antimonselite (Sb2Se3), (1 0 0) slab, terminated by Se over Sb, from the bulk band edges
functional: DFT-HSE06
surface electron affinity χ: 4.06 eV
measured: Sb2Se3 (Pnma): surface electron affinity = 4.15 eV

InAlPAs(1 0 0) in Pmn21, 10.2 Å thin film
functional: DFT-r2SCAN
surface electron affinity χ: 4.16 eV

Nb2Ru3Ge2(10-14) in R3m, terminated by a half layer of Ru over NbGe, from the bulk band edges
functional: DFT-r2SCAN
surface electron affinity χ: 3.92 eV

SrMnSeO6(0001) in P312, terminated by a half layer of Sr over 3 O, from the bulk band edges
functional: r2SCAN+U
surface electron affinity χ: 0.97 eV

BaZr(BO3)2(0001) in R-3c, terminated by a half layer of Ba over BO3, from the bulk band edges
functional: DFT-r2SCAN
surface electron affinity χ: -0.46 eV

CaCoP2O7(0 0 1) in P-1, terminated by O over O and CaP, from the bulk band edges
functional: DFT-HSE06
surface electron affinity χ: 3.50 eV

Ba2IrO5(0 0 1) in Pnma, terminated by Ba over O, from the bulk band edges
functional: DFT-r2SCAN
surface electron affinity χ: 2.63 eV

Cu2CdSiSe2S2(2 0 1) in C2, terminated by Cu over Se, from the bulk band edges
functional: DFT-HSE06
surface electron affinity χ: 3.90 eV

ZrSeTe in Cm, nanosheet, layer number N = 1
functional: HSEsol
remark: doubtful: this k-mesh is coarse for a metal
surface electron affinity χ: 4.91 eV

BaPd2Se4 in P21/m, (201) surface, ending in 3 Se over BaPdSe, from the bulk band edges
functional: DFT-HSE06
surface electron affinity χ: 4.47 eV

Cs2Fe(SO4)2·6H2O(1 0 -2) in P21/c, terminated by H (out of OH) over O, 2 H, H, O (out of OH) and OH, from the bulk band edges
functional: r2SCAN+U
surface electron affinity χ: 1.04 eV

In2Te2Se in Cc, (010) surface, ending in TeSe over In, from the bulk band edges
functional: DFT-HSE06
surface electron affinity χ: 4.00 eV

NaTb(SO4)2·H2O(10-10) in P3121, terminated by O over 3 O, from the bulk band edges
functional: DFT-r2SCAN
remark: 4f levels left out
surface electron affinity χ: 1.37 eV

Ag3Ga2AlSe6(1 0 5) in I-4, terminated by GaSe over Se, AlSe, Ag, Se, Ag, GaSe, Se and AlSe, from the bulk band edges
functional: DFT-HSE06
surface electron affinity χ: 4.48 eV

MgVN2 in P2/c, (110) surface, ending in N over Mg, from the bulk band edges
functional: DFT-r2SCAN
surface electron affinity χ: 3.79 eV

Sn2WMo2S10 in Cm, nanosheet, layer number N = 1
functional: GAM
surface electron affinity χ: 5.27 eV

thenardite (Na2SO4) in Fddd, (0 1 0) slab, terminated by 2 O over Na, from the bulk band edges
functional: DFT-r2SCAN
surface electron affinity χ: 1.53 eV

SrCaO2(10-17) in R-3m, terminated by a half layer of Ca over O, from the bulk band edges
functional: DFT-HSE06
surface electron affinity χ: -0.68 eV

YTaO4 in I41md, (110) surface, 4.9 Å film
functional: DFT-HSE06
surface electron affinity χ: 2.76 eV

ScAsTe in Pnma, (010) surface, 7.8 Å film
functional: MS1
surface electron affinity χ: 4.19 eV

SrTi2O5(1 0 0) in C2, terminated by O over TiO, from the bulk band edges
functional: DFT-r2SCAN
surface electron affinity χ: 3.88 eV

ZnScRhO4 in Imma, (001) surface, ending in half a plane of Rh2O4 over Zn, from the bulk band edges
functional: DFT-r2SCAN
surface electron affinity χ: 4.77 eV

InGaS2(0 0 1) in C2/c, 11.9 Å thin film
functional: DFT-PBEsol
surface electron affinity χ: 3.91 eV

scheelite-type YVO4 in I41/a, (101) surface, 4.6 Å film
functional: DFT-PBEsol
surface electron affinity χ: 3.55 eV

Ag2InAlSe4 in I-4, (102) surface, ending in Se over Ag2InAlSe2, from the bulk band edges
functional: r2SCAN+rVV10
surface electron affinity χ: 4.83 eV

BaCuScS3(0 1 1) in Cmcm, terminated by Cu over 2 S, from the bulk band edges
functional: DFT-HSE06
surface electron affinity χ: 3.89 eV

Cu3PSe2S2(1 0 0) in Pmn21, terminated by CuPSe2 over S, from the bulk band edges
functional: DFT-r2SCAN
surface electron affinity χ: 4.79 eV

Eu2W3O12(0 0 1) in C2/c, terminated by O over WO, from the bulk band edges
functional: DFT-HSE06
surface electron affinity χ: 5.22 eV

BaMg2Si2O7(1 1 -2) in C2/c, terminated by Ba (out of BaO) over Ba, O (out of BaO) and 4 O, from the bulk band edges
functional: DFT-HSE06
surface electron affinity χ: 0.18 eV

Nb2Ir2InSb(1 0 1) in I-42d, terminated by a half layer of Ir over NbSb, from the bulk band edges
functional: DFT-HSE06
surface electron affinity χ: 3.54 eV

Ga2Al3As3Sb2 in Imm2, (100) surface, 6.2 Å film
functional: MS-B86bl
surface electron affinity χ: 4.78 eV

HfZrSSe3 in Cm, nanosheet, layer number N = 1
functional: SCAN
surface electron affinity χ: 5.10 eV